NaTi₄Te₈ [R3̄m] | r2SCAN+rVV10 | surface energy of the lowest termination of the easiest face 0.18 J/m²
AcMg₉Ag₂ [I4₁/amd] | r²SCAN | surface energy of the lowest termination of the easiest face 0.87 J/m²